DFT results

DFT (r2SCAN) gives ScNi2Pd4 in Cmmm (remark: the magnetic order is undecided) a total magnetic moment of 1.81 μB per formula unit.
DFT (PBE) predicts that BaB2O3F2 in P6_3cm has a total magnetic moment of 0.00 μB per formula unit.
HSE06+D3 predicts that AlGaAsP in R3m has a total magnetic moment of 0.00 μB per formula unit.
DFT (PBEsol) gives Sc3Ti2Ge3 (scandium titanium germanide) in P6_3/mcm a total magnetic moment of 0.00 μB per formula unit.
DFT (r2SCAN) predicts that CrPt5As (chromium platinum arsenide) in P4/mmm has a total magnetic moment of 3.38 μB per formula unit.
DFT (PBEsol) gives Cu2FeSnS4 (copper iron tin sulfide) in Fmm2 a total magnetic moment of 0.00 μB per formula unit.
r2SCAN+U predicts that TiV2O4 (titanium vanadium oxide) in Fd-3m has a total magnetic moment of 0.00 μB per formula unit.
DFT (r2SCAN) predicts that intermetallic V2Ni in Cmmm has a total magnetic moment of 0.00 μB per formula unit.
DFT (r2SCAN) predicts that Al17Mo4S32 (aluminum molybdenum sulfide) in R3m (remark: the magnetic order is undecided) has a total magnetic moment of 1.00 μB per formula unit.
hybrid DFT (HSE06) predicts that Cd7VSi8As4P12 in P1 has a total magnetic moment of 0.00 μB per formula unit.
DFT (r2SCAN) gives Mg3TaO5 (magnesium tantalum oxide) in P2_1/m a total magnetic moment of 0.00 μB per formula unit.
r2SCAN+U predicts that Ni19FeO20 (nickel iron oxide) in P-1 has a total magnetic moment of 2.0 μB per formula unit.